Simulation summary

When WPt3 (space group Pmmm) is calculated with r2SCAN, the N(E) within ~0.2 eV of EF is 0.606 states/eV per atom, the average Fermi velocity is 6.019 10⁵ m/s, the intraband plasma frequency ωp (isotropic average) is 6.693 eV and the (ρλ)_avg over directions is 7.624 10⁻¹⁶ Ω m².
When the (100) surface of Sc5SbTe4 (space group I4/m) (9.2 Å film) is calculated with PBEsol, the N(E) within ~0.2 eV of EF is 0.680 states/eV per atom.
When rhombohedral Sc2ZnAl3 (space group R-3m, No. 166) ((0001)-plane biaxial strain: -0.75%) is calculated with r2SCAN, the N(E) within ~0.2 eV of EF is 0.651 states/eV per atom, the elastic strain energy is 1.352 meV per atom and the avg. in-plane stress (+ = tension) is -1.722 GPa.
We ran rev-vdW-DF2 on a slab model of the (101) surface of TaCu5 (approximately 10 Å in thickness, {301}-oriented with respect to the parent tetragonal axes) and found that its N(E) within ~0.2 eV of EF is 0.453 states/eV per atom.